Computed values

Calculations on FeCo5 in Cmmm with r2SCAN meta-GGA yield a Fe-3d N(E_F) per eV per Fe atom of 0.36 and a Co-3d N(E_F) per eV per Co atom of 0.50. Calculations on Y4Ni3Bi8 in P-4m2 with r2SCAN+rVV10 yield an Y-4d N(E_F) per eV per Y atom of 0.47, a Ni-3d N(E_F) per eV per Ni atom of 0.67, a Bi-6s N(E_F) per eV per Bi atom of 0.022 and a Bi-6p N(E_F) per eV per Bi atom of 0.38. Calculations on BaSrSb2 in Cm with r2SCAN+rVV10 yield a Ba-5d N(E_F) per eV per Ba atom of 0.085, a Sr-4d N(E_F) per eV per Sr atom of 0.081, a Sb-5s N(E_F) per eV per Sb atom of 0.013 and a Sb-5p N(E_F) per eV per Sb atom of 0.13. Calculations on VW5Cr4 in P4/mmm with r2SCAN meta-GGA yield a V-3d N(E_F) per eV per V atom of 0.95, a W-5d N(E_F) per eV per W atom of 0.25 and a Cr-3d N(E_F) per eV per Cr atom of 0.61. With r2SCAN meta-GGA, we obtain for BaRhAl6 in P4/mmm a Ba-5d N(E_F) per eV per Ba atom of 0.45, a Rh-4d N(E_F) per eV per Rh atom of 0.30 and an Al-3p N(E_F) per eV per Al atom of 0.31. Calculations on Ti3Ir4In in P4/mmm with r2SCAN meta-GGA yield a Ti-3d N(E_F) per eV per Ti atom of 0.72, an Ir-5d N(E_F) per eV per Ir atom of 0.26, an In-5s N(E_F) per eV per In atom of 0.049 and an In-5p N(E_F) per eV per In atom of 0.17. With r2SCAN meta-GGA, we obtain for Rb2KZnF6 in I4/m a Zn-3d N(E_F) per eV per Zn atom of 1.86 and a F-2p N(E_F) per eV per F atom of 0.87. Calculations on Mg3Ru2PtSn3 in P-62m with r2SCAN meta-GGA yield a Ru-4d N(E_F) per eV per Ru atom of 0.83, a Pt-5d N(E_F) per eV per Pt atom of 0.13, a Sn-5s N(E_F) per eV per Sn atom of 0.047 and a Sn-5p N(E_F) per eV per Sn atom of 0.39.